| formula | symmetry | case | method | remark | result |
|---|---|---|---|---|---|
| Na2PdPtCuAg | P-1 | (100) surface | RPBE | relaxed again to a volume 8% larger than its try's | adsorption energy of atomic hydrogen at the GGA-RPBE level -0.44 eV; *OH adsorption energy ΔE from RPBE -0.10 eV; DFT-RPBE adsorption energy of atomic hydrogen minus that of OH -0.34 eV |
| Ni2Ir (131) | Cmcm | - | RPBE | - | adsorption energy of atomic hydrogen at the GGA-RPBE level -0.49 eV; adsorption energy of atomic sulfur at the GGA-RPBE level -1.891 eV; DFT-RPBE ΔΔE_ads(H − S) 1.40 eV |
| Zr4CN3 (01-18) | R-3m | - | RPBE | - | adsorption energy of atomic hydrogen at the GGA-RPBE level -0.03 eV; adsorption energy of atomic nitrogen at the GGA-RPBE level -0.11 eV; DFT-RPBE ΔΔE_ads(H − N) 0.079 eV |
| Ce2Zn | C2/c | (10-1) surface | RPBE | - | adsorption energy of atomic hydrogen at the GGA-RPBE level -0.34 eV |